DFT results

r²SCAN gives tetragonal LuLa2Si2 in P4/mbm an energy above the convex hull of 0.0 meV per atom, an atomisation energy per atom of 5.06 eV atom⁻¹, a density of states at the Fermi level of 0.72 per eV per atom, a bare electronic specific heat coefficient γ of 8.50 mJ/(mol K²) and a volumetric mass density of 6.42 g/cc.
r²SCAN predicts that orthorhombic HoSeO3Cl in Pnma has a C_V at 50 K of 34.8 J/(mol K), a C_V at 100 K of 69.0 J/(mol K), a C_V at 200 K of 103.2 J/(mol K), a C_V at 298 K of 120.6 J/(mol K), a C_V at 600 K of 139.8 J/(mol K) and a C_V at 1000 K of 145.8 J/(mol K).
r²SCAN predicts that rhombohedral ZrPdF6 in R-3 has a C_V at 50 K of 44.0 J/(mol K), a C_V at 100 K of 95.2 J/(mol K), a C_V at 200 K of 148.0 J/(mol K), a C_V at 298 K of 170.4 J/(mol K), a C_V at 600 K of 191.2 J/(mol K) and a C_V at 1000 K of 196.0 J/(mol K).
r²SCAN predicts that tetragonal Al2Au7Mg in I4/mmm has an energy above the convex hull of 8 meV per atom, an atomisation energy per atom of 3.64 eV atom⁻¹, a density of states at the Fermi level of 0.28 per eV per atom, a bare electronic specific heat coefficient γ of 6.6 mJ/(mol K²), a volumetric mass density of 13.48 g/cc and a formation enthalpy with spin-orbit coupling of -0.360 eV atom⁻¹.
r²SCAN gives Ba2SrIn2O6 in I4/mmm a C_V at 50 K of 66 J/(mol K), a C_V at 100 K of 140 J/(mol K), a C_V at 200 K of 209 J/(mol K), a C_V at 298 K of 238 J/(mol K), a C_V at 600 K of 264 J/(mol K) and a C_V at 1000 K of 271 J/(mol K).
r²SCAN predicts that cubic Sn13Co4Ca3 in Pm-3n has an energy above the convex hull of 53 meV per atom, an atomisation energy per atom of 3.57 eV atom⁻¹, a density of states at the Fermi level of 0.54 per eV per atom, a bare electronic specific heat coefficient γ of 25.4 mJ/(mol K²), a volumetric mass density of 7.21 g/cc and a formation enthalpy with spin-orbit coupling of -0.193 eV atom⁻¹.
r²SCAN gives Ba2MgAlSi2 in Ibam an energy above the convex hull of 63 meV per atom, an atomisation energy per atom of 3.53 eV atom⁻¹, a density of states at the Fermi level of 0.60 per eV per atom, a bare electronic specific heat coefficient γ of 8.46 mJ/(mol K²) and a volumetric mass density of 3.91 g/cc.
PBEsol+DMFT predicts that trigonal ordered W1.5Mo0.5AlC in P3m1 has a coefficient of the T-linear term in the electronic heat capacity of 5.372 mJ/(mol K²).
r2SCAN+rVV10 predicts that monoclinic ordered Ba3GeBr1.5Cl0.5 in C2/m has an energy above the convex hull of 49 meV per atom, an atomisation energy per atom of 3.91 eV atom⁻¹, a density of states at the Fermi level of 0.15 per eV per atom, a bare electronic specific heat coefficient γ of 2.16 mJ/(mol K²) and a volumetric mass density of 4.52 g/cc.
r2SCAN+rVV10 gives BaAg2GeSe4 in I222 a C_V at 50 K of 98.4 J/(mol K), a C_V at 100 K of 151.2 J/(mol K), a C_V at 200 K of 183.2 J/(mol K), a C_V at 298 K of 192.0 J/(mol K), a C_V at 600 K of 197.6 J/(mol K) and a C_V at 1000 K of 199.2 J/(mol K).
r2SCAN+rVV10 predicts that monoclinic Rh2CoTe6 in C2/m has an energy above the convex hull of 36 meV per atom, an atomisation energy per atom of 3.86 eV atom⁻¹, a density of states at the Fermi level of 0.52 per eV per atom, a bare electronic specific heat coefficient γ of 10.98 mJ/(mol K²), a volumetric mass density of 8.07 g/cc and a formation enthalpy with spin-orbit coupling of -0.347 eV atom⁻¹.
r²SCAN gives Hf8Sb2As in C2/m an energy above the convex hull of 79 meV per atom, an atomisation energy per atom of 5.84 eV atom⁻¹, a density of states at the Fermi level of 0.63 per eV per atom, a bare electronic specific heat coefficient γ of 16.3 mJ/(mol K²), a volumetric mass density of 12.02 g/cc and a formation enthalpy with spin-orbit coupling of -0.487 eV atom⁻¹.
r²SCAN gives monoclinic Ga8Ag2Cu3 in P2/m an energy above the convex hull of 84 meV per atom, an atomisation energy per atom of 3.07 eV atom⁻¹, a density of states at the Fermi level of 0.30 per eV per atom, a bare electronic specific heat coefficient γ of 9.2 mJ/(mol K²) and a volumetric mass density of 7.46 g/cc.
r²SCAN gives orthorhombic Al3Au2Ba3 in Cmcm an energy above the convex hull of 93 meV per atom, an atomisation energy per atom of 3.47 eV atom⁻¹, a density of states at the Fermi level of 0.61 per eV per atom, a bare electronic specific heat coefficient γ of 11.60 mJ/(mol K²), a volumetric mass density of 6.20 g/cc and a formation enthalpy with spin-orbit coupling of -0.520 eV atom⁻¹.
r2SCAN+rVV10 predicts that amorphous B70Si30 oxide (remark: a learned potential made the glass) has a S_vib at room temperature of 1.66 k_B per atom and a zero-point vibrational energy of 122 meV per atom.
r²SCAN predicts that Y2Pt4CuP3 in P-4m2 has an energy above the convex hull of 142 meV per atom, an atomisation energy per atom of 5.47 eV atom⁻¹, a density of states at the Fermi level of 0.44 per eV per atom, a bare electronic specific heat coefficient γ of 10.4 mJ/(mol K²), a volumetric mass density of 10.95 g/cc and a formation enthalpy with spin-orbit coupling of -0.951 eV atom⁻¹.
r²SCAN gives tetragonal SnLaOS2 in P4/nmm an energy above the convex hull of 81 meV per atom, an atomisation energy per atom of 5.10 eV atom⁻¹, a density of states at the Fermi level of 0.22 per eV per atom, a bare electronic specific heat coefficient γ of 2.55 mJ/(mol K²), a volumetric mass density of 5.20 g/cc and a formation enthalpy with spin-orbit coupling of -1.911 eV atom⁻¹.
r²SCAN gives orthorhombic Au4AgCu5 in Pmmm an energy above the convex hull of 32 meV per atom, an atomisation energy per atom of 3.63 eV atom⁻¹, a density of states at the Fermi level of 0.28 per eV per atom, a bare electronic specific heat coefficient γ of 6.6 mJ/(mol K²), a volumetric mass density of 13.89 g/cc and a formation enthalpy with spin-orbit coupling of -0.034 eV atom⁻¹.
r²SCAN predicts that amorphous Fe83P12Co5 (remark: a learned potential made the glass) has a S_vib at room temperature of 3.46 k_B per atom and a zero-point vibrational energy of 38.9 meV per atom.
r²SCAN gives tetragonal ZrMgY2O in P4/mmm an energy above the convex hull of 132 meV per atom, an atomisation energy per atom of 4.90 eV atom⁻¹, a density of states at the Fermi level of 0.60 per eV per atom, a bare electronic specific heat coefficient γ of 7.00 mJ/(mol K²) and a volumetric mass density of 4.90 g/cc.
r2SCAN+rVV10, quasi-harmonic to first order, at constant pressure, with the electrons' part, if any gives orthorhombic GaInS3 in Cmc21 a heat capacity at constant pressure at room temperature (r2SCAN) of 113.0 J/(mol K).
PBEsol+DMFT predicts that hexagonal V2ZrC in P63/mmc has a coefficient of the T-linear term in the electronic heat capacity of 15.984 mJ/(mol K²).
PBEsol+DMFT gives Zr4CrZn3 in P4/mmm a coefficient of the T-linear term in the electronic heat capacity of 16.824 mJ/(mol K²).
r²SCAN gives Sr2Mg3In in R-3m an energy above the convex hull of 16 meV per atom, an atomisation energy per atom of 2.11 eV atom⁻¹, a density of states at the Fermi level of 0.64 per eV per atom, a bare electronic specific heat coefficient γ of 9.00 mJ/(mol K²) and a volumetric mass density of 3.34 g/cc.
PBEsol+DMFT gives monoclinic CoNb2Si2 in C2/m a coefficient of the T-linear term in the electronic heat capacity of 6.300 mJ/(mol K²).
PBEsol+DMFT predicts that rhombohedral AgNb2C in R-3m has a coefficient of the T-linear term in the electronic heat capacity of 4.800 mJ/(mol K²).
r²SCAN gives tetragonal Ga4AuCu3Sr2 in P-4m2 an energy above the convex hull of 65 meV per atom, an atomisation energy per atom of 3.39 eV atom⁻¹, a density of states at the Fermi level of 0.43 per eV per atom, a bare electronic specific heat coefficient γ of 10.2 mJ/(mol K²), a volumetric mass density of 7.22 g/cc and a formation enthalpy with spin-orbit coupling of -0.389 eV atom⁻¹.
r2SCAN+rVV10 predicts that Sr3CaLa2Te6 in C2/m has an energy above the convex hull of 37 meV per atom, an atomisation energy per atom of 4.55 eV atom⁻¹, a density of states at the Fermi level of 0.43 per eV per atom, a bare electronic specific heat coefficient γ of 12.2 mJ/(mol K²), a volumetric mass density of 5.35 g/cc and a formation enthalpy with spin-orbit coupling of -1.911 eV atom⁻¹.
r²SCAN gives Pd3Ag2Au4 in C2/m an energy above the convex hull of 3 meV per atom, an atomisation energy per atom of 3.65 eV atom⁻¹, a density of states at the Fermi level of 0.29 per eV per atom, a bare electronic specific heat coefficient γ of 6.12 mJ/(mol K²), a volumetric mass density of 14.78 g/cc and a formation enthalpy with spin-orbit coupling of -0.123 eV atom⁻¹.
r²SCAN gives orthorhombic BiNi5Sc12 in Immm an energy above the convex hull of 0.0 meV per atom, an atomisation energy per atom of 4.51 eV atom⁻¹, a density of states at the Fermi level of 0.79 per eV per atom, a bare electronic specific heat coefficient γ of 33.5 mJ/(mol K²), a volumetric mass density of 4.82 g/cc and a formation enthalpy with spin-orbit coupling of -0.395 eV atom⁻¹.
r²SCAN predicts that Ti3CoIr2GaAl2 in Amm2 has an energy above the convex hull of 58 meV per atom, an atomisation energy per atom of 5.57 eV atom⁻¹, a density of states at the Fermi level of 0.35 per eV per atom, a bare electronic specific heat coefficient γ of 7.38 mJ/(mol K²), a volumetric mass density of 9.00 g/cc and a formation enthalpy with spin-orbit coupling of -0.786 eV atom⁻¹.
r2SCAN+rVV10 gives amorphous hafnium zirconium lutetium aluminum oxide (Hf0.71Zr0.11Lu0.1Al0.08O1.91) (remark: a learned potential made the glass) a S_vib at room temperature of 2.44 k_B per atom and a zero-point vibrational energy of 68.0 meV per atom.